Computed values

Hg3MgS4 in P-43m by r2SCAN meta-GGA → unit cell volume 201.1 Å³, number of formula units Z 1
Gd2O2Te in I4/mmm by GGA-PBE → unit cell volume (10 atoms) 200.8 Å³
Ba2IrZnO6 in Fm-3m by GGA-PBEsol (remark: not the ground state) → unit cell volume 520.0 Å³, number of atoms in the cell 40
La7GaO12 in P1 by r2SCAN meta-GGA → unit cell volume (Z = 1) 322.1 Å³
Na2LiVO4 in I-4 by r2SCAN meta-GGA → unit cell volume (Z = 2) 206.6 Å³, volume per atom 12.91 Å³
NbMoN2 in P-6m2 by GGA-PBEsol → unit cell volume (4 atoms) 41.08 Å³
LaZr2Pb in Cmcm by MACE-MPA-0 (machine-learned potential) → unit cell volume (Z = 4) 453.9 Å³, volume per atom 28.37 Å³
BiTi11Ge11TaO48 in Amm2 by HSE06 hybrid DFT → unit cell volume 1457 Å³, number of formula units Z 2, volume per atom 10.12 Å³
TaRuRhAl in P4mm by r2SCAN meta-GGA → unit cell volume (Z = 1) 58.10 Å³
SrNi2V2O8 in I41cd by r2SCAN+U → unit cell volume 1237 Å³, number of formula units Z 8, volume per atom 11.89 Å³
La2CuAl3 in P3m1 by SG4 → unit cell volume (Z = 1) 137.1 Å³
Sn2GeSi5 in P-42m by GGA-PBEsol → unit cell volume (8 atoms) 188.9 Å³, volume per atom 23.62 Å³
TaPd5Be4 in P4/mmm by r2SCAN meta-GGA → unit cell volume (10 atoms) 120.8 Å³
Ga2TeSe in Fmmm by GGA-PBE → unit cell volume 850.4 Å³, number of formula units Z 8
D022 TaNi3 in I4/mmm by BEEF-vdW → unit cell volume (8 atoms) 100.1 Å³, volume per atom 12.51 Å³
Cd4SSe3 in P-43m by r2SCAN meta-GGA → unit cell volume 224.1 Å³, number of formula units Z 1